Compound & Symmetry & Functional & Result \\
\hline
LiMnFeO3 & C2221 & r²SCAN+U & cell volume V (Z = 4) 282.5 Å³ \\
AgCd$_{2}$BaSi & I4mm, tetragonal & LDA & unit-cell volume 230.7 Å³; number of atoms in the cell 10 \\
Bi$_{2}$NaLiSe$_{4}$ & P2/m, monoclinic & r2SCAN & unit-cell volume 205.5 Å³; number of atoms in the cell 8; volume per atom 25.69 Å³ \\
Al$_{2}$InNi$_{3}$ & P4/mmm, tetragonal & r²SCAN+rVV10 & unit-cell volume 76.49 Å³; number of formula units Z 1 \\
GaIn$_{5}$Se$_{8}$ & I$\bar{4}$, tetragonal & PBEsol & volume of the unit cell 730.5 Å³; number of formula units Z 2; volume per atom 26.09 Å³ \\
Ga$_{2}$MnSiO$_{6}$ & P$\bar{6}$m2, hexagonal & PBEsol & conventional cell volume 104.7 Å³; number of atoms in the cell 10 \\
Ga$_{3}$ZnPd$_{4}$La$_{2}$ & P$\bar{4}$m2, tetragonal & r2SCAN & volume of the conventional unit cell 195.5 Å³; number of atoms in the cell 10 \\
MgBaAs$_{2}$ & P$\bar{6}$m2, hexagonal & PET-OMAD-S (machine-learned potential) & unit cell volume 109.1 Å³; number of formula units Z 1 \\
Cr3GaB4 & Pmmm & PBE+rVV10L & unit cell volume 69.79 Å³; number of formula units Z 1 \\
Hf2Nb2CN3 & Pm & r2SCAN & unit cell volume 91.06 Å³; number of atoms in the cell 8 \\
PtW$_{4}$Ta$_{5}$ & P4/mmm, tetragonal & PBEsol & unit cell volume (Z = 1) 165.3 Å³; volume per atom 16.53 Å³ \\
Al$_{3}$PtHo$_{2}$ & R$\bar{3}$m, rhombohedral & r2SCAN & cell volume V (hexagonal axes, 18 atoms) 341.1 Å³ \\